Computed values

Crystal  Symmetry  System  Functional  Zero phonon line (hole capture at charge 0) [eV]  Relaxation energy (hole capture at charge 0) [eV]  Mean phonon energy (hole capture at charge 0) [meV]  Classical barrier to nonradiative capture (hole capture at charge 0) [eV]  Emission peak if radiative (hole capture at charge 0) [eV]  Emission width at 300 K (hole capture at charge 0) [eV]
delafossite LaCuO2  R-3m  magnesium-on-copper substitution  r2SCAN with HSE06 band edges  2.65  0.54  58  2.07  2.11  0.46